First-principles data

Calculations on laurionite-type lead hydroxybromide with DFT-r2SCAN yield a rms displacement at 298 K (H, a) of 0.215 Å, a rms displacement at 298 K (H, b) of 0.264 Å, a rms displacement at 298 K (H, c) of 0.181 Å, a rms displacement at 298 K (Br, a) of 0.143 Å, a rms displacement at 298 K (Br, b) of 0.149 Å and a rms displacement at 298 K (Br, c) of 0.151 Å. Calculations on sodium tetrafluoroberyllate (No. 14) with DFT-r2SCAN yield a rms displacement at 298 K (F, a) of 0.127 Å, a rms displacement at 298 K (F, b) of 0.128 Å and a rms displacement at 298 K (F, c) of 0.131 Å. Calculations on NbO4V (No. 13) with r2SCAN+U yield a rms displacement at 298 K (O, a) of 0.074 Å, a rms displacement at 298 K (O, b) of 0.073 Å and a rms displacement at 298 K (O, c) of 0.071 Å. With DFT-r2SCAN, we obtain for Li6Sr3Ta2O11 (Pmma) a rms displacement at 298 K (Li, a) of 0.129 Å, a rms displacement at 298 K (Li, b) of 0.098 Å, a rms displacement at 298 K (Li, c) of 0.108 Å, a rms displacement at 298 K (Sr, a) of 0.075 Å, a rms displacement at 298 K (Sr, b) of 0.079 Å and a rms displacement at 298 K (Sr, c) of 0.074 Å. With r2SCAN+rVV10, we obtain for F2HNO3Xe (No. 62) a rms displacement at 298 K (Xe, a) of 0.143 Å, a rms displacement at 298 K (Xe, b) of 0.167 Å, a rms displacement at 298 K (Xe, c) of 0.170 Å, a rms displacement at 298 K (N, a) of 0.147 Å, a rms displacement at 298 K (N, b) of 0.174 Å and a rms displacement at 298 K (N, c) of 0.173 Å. With DFT-r2SCAN, we obtain for O6ScTeY (No. 163) a rms displacement at 298 K (O, c) of 0.082 Å and a rms displacement at 298 K (O, perpendicular to c) of 0.077 Å. With r2SCAN+U, we obtain for Ca2GaMnO5 (No. 62) a rms displacement at 298 K (Ga, a) of 0.072 Å, a rms displacement at 298 K (Ga, b) of 0.068 Å, a rms displacement at 298 K (Ga, c) of 0.075 Å, a rms displacement at 298 K (O, a) of 0.093 Å, a rms displacement at 298 K (O, b) of 0.092 Å and a rms displacement at 298 K (O, c) of 0.087 Å. With DFT-r2SCAN, we obtain for H7Na3Os (No. 136) a rms displacement at 298 K (Na, c) of 0.168 Å, a rms displacement at 298 K (Na, perpendicular to c) of 0.147 Å, a rms displacement at 298 K (Os, c) of 0.100 Å, a rms displacement at 298 K (Os, perpendicular to c) of 0.095 Å, a rms displacement at 298 K (H, c) of 0.197 Å and a rms displacement at 298 K (H, perpendicular to c) of 0.189 Å. With DFT-r2SCAN, we obtain for O7RuSm3 (No. 38) a rms displacement at 298 K (O, a) of 0.078 Å, a rms displacement at 298 K (O, b) of 0.091 Å and a rms displacement at 298 K (O, c) of 0.115 Å. Calculations on AlCu2GaS4 (No. 82) with DFT-r2SCAN yield a rms displacement at 298 K (S, c) of 0.088 Å and a rms displacement at 298 K (S, perpendicular to c) of 0.087 Å. With r2SCAN+rVV10, we obtain for Cu(SCN)2 (P-1) a rms displacement at 298 K (Cu, a) of 0.179 Å, a rms displacement at 298 K (Cu, b) of 0.120 Å, a rms displacement at 298 K (Cu, c) of 0.179 Å, a rms displacement at 298 K (C, a) of 0.159 Å, a rms displacement at 298 K (C, b) of 0.123 Å and a rms displacement at 298 K (C, c) of 0.156 Å. Calculations on CaMn2O6Sn (No. 146) with r2SCAN+U yield a rms displacement at 298 K (Ca, c) of 0.082 Å, a rms displacement at 298 K (Ca, perpendicular to c) of 0.078 Å, a rms displacement at 298 K (Mn, c) of 0.070 Å, a rms displacement at 298 K (Mn, perpendicular to c) of 0.065 Å, a rms displacement at 298 K (Sn, c) of 0.065 Å and a rms displacement at 298 K (Sn, perpendicular to c) of 0.058 Å.